Computed values

Crystal	Space group	System	Method	Result
TaIrCo4	F-43m	-0.75% biaxial strain in the (001) plane	PBEsol+DMFT	electronic specific heat coefficient Cel/T 73.38 mJ/(mol K²)
Cu₃Ti	Fm3̄m	-	PBEsol+DMFT	electronic specific heat coefficient Cel/T 7.708 mJ/(mol K²)
PtCo₃	I4/mmm	-	r2SCAN meta-GGA	E above hull 45 meV atom⁻¹; cohesive energy (E_coh) 5.04 eV/atom; DOS at the Fermi level 0.86 per eV per atom; bare electronic specific heat coefficient γ 8.12 mJ/(mol K²); theoretical density 12.71 g/cm³; formation energy with SOC -0.068 eV/atom
RhMg₁₁La	C2/m	-	r2SCAN meta-GGA	E above hull 29 meV atom⁻¹; cohesive energy (E_coh) 2.32 eV/atom; DOS at the Fermi level 0.53 per eV per atom; bare electronic specific heat coefficient γ 16.4 mJ/(mol K²); theoretical density 2.88 g/cm³
In₂CoSc₃	P4/mmm	-	PBEsol+DMFT	electronic specific heat coefficient Cel/T 15.030 mJ/(mol K²)
Co₂Rh₃	R3̄m	-	PBEsol+DMFT	electronic specific heat coefficient Cel/T 49.650 mJ/(mol K²)
MgRh2PdB	P4/mmm	-	r2SCAN meta-GGA	E above hull 90 meV atom⁻¹; cohesive energy (E_coh) 5.01 eV/atom; DOS at the Fermi level 0.63 per eV per atom; bare electronic specific heat coefficient γ 7.45 mJ/(mol K²); theoretical density 8.38 g/cm³
CuMgVO4(OH)	P212121	element: Mg	harmonic phonons (r2SCAN, with PBEsol+U's Born charges)	ω_upper/ω_lower of the lowest phonon gap (r2SCAN, 1 if none) 1.05; phonon zero-point energy computed with the r2SCAN functional 99.2 meV atom⁻¹; harmonic vibrational entropy at 298 K from r2SCAN 152.1 J/(mol K); molar heat capacity at constant volume at 298 K (harmonic, r²SCAN) 153.0 J/(mol K); average vibrational frequency of Mg (r2SCAN) 258 cm⁻¹; mean force constant of Mg (r2SCAN) 116 N/m
Sn₄Pt₃PdBa₂	P4̄m2	-	r2SCAN meta-GGA	E above hull 1 meV atom⁻¹; cohesive energy (E_coh) 4.67 eV/atom; DOS at the Fermi level 0.49 per eV per atom; bare electronic specific heat coefficient γ 11.6 mJ/(mol K²); theoretical density 9.85 g/cm³; formation energy with SOC -0.826 eV/atom
BeHgS₂	I4̄2d	-	r2SCAN, harmonic, at constant volume	molar heat capacity at constant volume at 298 K (harmonic, r²SCAN) 84.4 J/(mol K)
Al₈Pd₄Ca	I4/mmm	-	r2SCAN meta-GGA	E above hull 33 meV atom⁻¹; cohesive energy (E_coh) 4.33 eV/atom; DOS at the Fermi level 0.26 per eV per atom; bare electronic specific heat coefficient γ 7.9 mJ/(mol K²); theoretical density 5.39 g/cm³
SrSb₂O₆	P6₃/mcm	-	r2SCAN meta-GGA	vib. entropy (50 K) 13.5 J/(mol K); vib. entropy (100 K) 45.9 J/(mol K); vib. entropy (200 K) 113.4 J/(mol K); vib. entropy (298 K) 171.9 J/(mol K); vib. entropy (600 K) 304.2 J/(mol K); vib. entropy (1000 K) 413.1 J/(mol K)
GaSi₂₃	Pm3̄n	-	r2SCAN meta-GGA	Cv (T = 50 K) 77 J/(mol K); Cv (T = 100 K) 202 J/(mol K); Cv (T = 200 K) 396 J/(mol K); Cv (T = 298 K) 487 J/(mol K); Cv (T = 600 K) 566 J/(mol K); Cv (T = 1000 K) 588 J/(mol K)
FeNi4Cu	Pmmm	-	r2SCAN meta-GGA	E above hull 87 meV atom⁻¹; cohesive energy (E_coh) 4.53 eV/atom; DOS at the Fermi level 1.16 per eV per atom; bare electronic specific heat coefficient γ 16.38 mJ/(mol K²); theoretical density 9.01 g/cm³
Pd₇Sc₄Ge₆	Im3̄m	-	r2SCAN meta-GGA	E above hull 21 meV atom⁻¹; cohesive energy (E_coh) 4.81 eV/atom; DOS at the Fermi level 0.54 per eV per atom; bare electronic specific heat coefficient γ 21.6 mJ/(mol K²); theoretical density 8.00 g/cm³
Ga₅Co₆Ti	Cmmm	-	r2SCAN meta-GGA	E above hull 5 meV atom⁻¹; cohesive energy (E_coh) 4.23 eV/atom; DOS at the Fermi level 0.28 per eV per atom; bare electronic specific heat coefficient γ 7.8 mJ/(mol K²); theoretical density 8.74 g/cm³